Simulation summary

formula, symmetry, theory, result
tetragonal YAuTe2, P-421m, r2SCAN + spin-orbit coupling, VB spin splitting 44 meV; linear spin-splitting coefficient for holes 1.2 eV Å; conduction-band spin splitting 19 meV; conduction-band spin-splitting coefficient α 0.73 eV Å
LiNb13O33, C2/m, r2SCAN + spin-orbit coupling, VB spin splitting 0.00 meV; linear spin-splitting coefficient for holes 0.00 eV Å; conduction-band spin splitting 0.00 meV; conduction-band spin-splitting coefficient α 0.00 eV Å
Na2Sc2TiSe6, C2/m, r2SCAN + spin-orbit coupling, VB spin splitting 0.00 meV; linear spin-splitting coefficient for holes 0.00 eV Å; conduction-band spin splitting 0.00 meV; conduction-band spin-splitting coefficient α 0.00 eV Å
monoclinic Ba2Zr3S8, C2/m, r2SCAN + spin-orbit coupling, VB spin splitting 0.00 meV; linear spin-splitting coefficient for holes 0.00 eV Å; conduction-band spin splitting 0.00 meV; conduction-band spin-splitting coefficient α 0.00 eV Å
triclinic K3Sb4O10(BO3), P-1, r2SCAN + spin-orbit coupling, VB spin splitting 0.00 meV; linear spin-splitting coefficient for holes 0.00 eV Å; conduction-band spin splitting 0.00 meV; conduction-band spin-splitting coefficient α 0.00 eV Å
triclinic C20H14F4O4, P-1, r2SCAN + spin-orbit coupling, VB spin splitting 0.00 meV; linear spin-splitting coefficient for holes 0.00 eV Å; conduction-band spin splitting 0.00 meV; conduction-band spin-splitting coefficient α 0.00 eV Å
Cs3RhCl6, C2/m, r2SCAN + spin-orbit coupling, VB spin splitting 0.00 meV; linear spin-splitting coefficient for holes 0.00 eV Å; conduction-band spin splitting 0.00 meV; conduction-band spin-splitting coefficient α 0.00 eV Å
triclinic CsLi2TlBr6, P1, r2SCAN + spin-orbit coupling, VB spin splitting 6 meV; linear spin-splitting coefficient for holes 0.17 eV Å; conduction-band spin splitting 0.00 meV; conduction-band spin-splitting coefficient α 0.06 eV Å
orthorhombic Sr3In2P4, Pnnm, r2SCAN + spin-orbit coupling, VB spin splitting 0.00 meV; linear spin-splitting coefficient for holes 0.00 eV Å; conduction-band spin splitting 0.00 meV; conduction-band spin-splitting coefficient α 0.00 eV Å
orthorhombic AgBi2InSe5, Cmc21, r2SCAN + spin-orbit coupling, VB spin splitting 0.00 meV; conduction-band spin splitting 110 meV; conduction-band spin-splitting coefficient α 1.3 eV Å
LuSb2O4I, P4/mmm, r2SCAN + spin-orbit coupling, VB spin splitting 0.00 meV; linear spin-splitting coefficient for holes 0.00 eV Å; conduction-band spin splitting 0.00 meV; conduction-band spin-splitting coefficient α 0.00 eV Å
SiSe, Imma, r2SCAN + spin-orbit coupling, VB spin splitting 0.00 meV; linear spin-splitting coefficient for holes 0.00 eV Å; conduction-band spin splitting 0.00 meV; conduction-band spin-splitting coefficient α 0.00 eV Å
trigonal SrCd2Sb2, P-3m1, r2SCAN + spin-orbit coupling, VB spin splitting 0.00 meV; linear spin-splitting coefficient for holes 0.00 eV Å; conduction-band spin splitting 0.00 meV; conduction-band spin-splitting coefficient α 0.00 eV Å
C18H20N4, P-1, r2SCAN + spin-orbit coupling, VB spin splitting 0.00 meV; linear spin-splitting coefficient for holes 0.00 eV Å; conduction-band spin splitting 0.00 meV; conduction-band spin-splitting coefficient α 0.00 eV Å
triclinic CsKSiOSe2, P-1, r2SCAN + spin-orbit coupling, VB spin splitting 0.00 meV; linear spin-splitting coefficient for holes 0.00 eV Å; conduction-band spin splitting 0.00 meV; conduction-band spin-splitting coefficient α 0.00 eV Å
tetragonal YAcF6, P42/m, r2SCAN + spin-orbit coupling, VB spin splitting 0.00 meV; linear spin-splitting coefficient for holes 0.00 eV Å; conduction-band spin splitting 0.00 meV; conduction-band spin-splitting coefficient α 0.00 eV Å
monoclinic CuScSnS3, P21/m, r2SCAN + spin-orbit coupling, VB spin splitting 0.00 meV; linear spin-splitting coefficient for holes 0.00 eV Å; conduction-band spin splitting 0.00 meV; conduction-band spin-splitting coefficient α 0.00 eV Å
trigonal SrHfTeO6, P-31c, r2SCAN + spin-orbit coupling, VB spin splitting 0.00 meV; linear spin-splitting coefficient for holes 0.00 eV Å; conduction-band spin splitting 0.00 meV; conduction-band spin-splitting coefficient α 0.00 eV Å
monoclinic KLiPbS2, C2/m, r2SCAN + spin-orbit coupling, VB spin splitting 0.00 meV; linear spin-splitting coefficient for holes 0.00 eV Å; conduction-band spin splitting 0.00 meV; conduction-band spin-splitting coefficient α 0.00 eV Å
monoclinic Na2CaHfSe4, P2/m, r2SCAN + spin-orbit coupling, VB spin splitting 0.00 meV; linear spin-splitting coefficient for holes 0.00 eV Å; conduction-band spin splitting 0.00 meV; conduction-band spin-splitting coefficient α 0.00 eV Å
monoclinic Cs2B2S7, C2/c, r2SCAN + spin-orbit coupling, VB spin splitting 0.00 meV; linear spin-splitting coefficient for holes 0.00 eV Å; conduction-band spin splitting 0.00 meV; conduction-band spin-splitting coefficient α 0.00 eV Å
tetragonal Rb5AgO2S, P4/mmm, r2SCAN + spin-orbit coupling, VB spin splitting 0.00 meV; linear spin-splitting coefficient for holes 0.00 eV Å; conduction-band spin splitting 0.00 meV; conduction-band spin-splitting coefficient α 0.00 eV Å
orthorhombic Bi3NF6, Pbcm, r2SCAN + spin-orbit coupling, VB spin splitting 0.00 meV; linear spin-splitting coefficient for holes 0.00 eV Å; conduction-band spin splitting 0.00 meV; conduction-band spin-splitting coefficient α 0.00 eV Å
monoclinic PbNpBO6, C2, r2SCAN + spin-orbit coupling, VB spin splitting 66 meV; linear spin-splitting coefficient for holes 0.27 eV Å; conduction-band spin splitting 65 meV